Formula	Symmetry	Theory	Remark	Result	experiment
Al2GeSe	I-42d	HSE	-	calculated minimum direct energy gap 2.01 eV; mass density 3.59 g/cm³; formation energy with respect to competing phases 13 meV atom⁻¹	-
KTeO2F	P2_1/c, #14	HSE	-	calculated minimum direct energy gap 5.01 eV; bandgap calculated with spin–orbit coupling (SOC) 4.98 eV; calculated SOC-corrected minimum direct gap 4.98 eV	-
La7RuCl12	R-3, #148	HSE	-	calculated minimum direct energy gap 0.39 eV	-
Mg3HgSe4	I-42m, #121	HSE	-	calculated minimum direct energy gap 2.51 eV	-
Ag2CuRhO4	P2/m, #10	HSE	-	calculated minimum direct energy gap 1.04 eV	-
Na2TlBi	Fm-3m, #225	HSE	-	calculated minimum direct energy gap 0.43 eV	-
Li3Nd2(BO3)3	P2_1/c, #14	HSE	4f levels left out	calculated minimum direct energy gap 6.50 eV	-
Mg2In2Se5	P-3m1	HSE	-	calculated minimum direct energy gap 1.42 eV	-
C11H16ClNO3	P-1, #2	r2SCAN+rVV10	-	calculated minimum direct energy gap 2.30 eV	-
Cu2CdSiS4	I-42m, #121	r²SCAN	-	calculated minimum direct energy gap 1.40 eV	Cu2CdSiS4 (orthorhombic, Pmn21): band gap 2.45 eV
Sc2GeTe4	C2/m	r2SCANh	-	calculated minimum direct energy gap 1.67 eV; bandgap calculated with spin–orbit coupling (SOC) 1.34 eV; mass density 5.35 g/cm³; formation energy with respect to competing phases 52 meV atom⁻¹	-
Na2InSbCl6	R3	HSE	-	calculated minimum direct energy gap 3.55 eV; bandgap calculated with spin–orbit coupling (SOC) 3.19 eV; calculated SOC-corrected minimum direct gap 3.23 eV	-
dicesium disulfide	Immm, #71	r²SCAN	-	calculated minimum direct energy gap 2.23 eV	-
MgAl4As4Te	Pca2_1, #29	HSE	-	calculated minimum direct energy gap 2.30 eV; bandgap calculated with spin–orbit coupling (SOC) 2.18 eV	-
Na4P4O8N4H4·2H2O	C2/c	HSE	-	calculated minimum direct energy gap 6.43 eV; bandgap calculated with spin–orbit coupling (SOC) 6.43 eV	-
CsMgInCl6	P312, #149	HSE	-	calculated minimum direct energy gap 5.37 eV; bandgap calculated with spin–orbit coupling (SOC) 5.33 eV	-